## rubidium lanthanum zinc telluride Rb₂La₂ZnTe₅ in P2₁/m, no. 11
r2SCAN+rVV10 results
ρ: 4.81 g/cm^3
signed distance to the hull of all other phases (positive above): 42 meV atom⁻¹
E_coh per atom: 3.89 eV per atom

## chromium plutonium oxide CrPuO₆ in P4₂/m, no. 84
r2SCAN+U results
ρ: 4.43 g/cm^3
signed distance to the hull of all other phases (positive above): -47 meV atom⁻¹

## lithium palladium hydride LiPdH₃ in Pm3̄m, no. 221
DFT-r2SCAN results
ρ: 4.59 g/cm^3
signed distance to the hull of all other phases (positive above): 11 meV atom⁻¹
E_coh per atom: 2.84 eV per atom
density of states at the Fermi level: 0.11 per eV per atom

## cesium potassium silver antimonide CsKAgSb in Ama2, no. 40
r2SCAN+rVV10 results
ρ: 4.43 g/cm^3
E_coh per atom: 2.38 eV per atom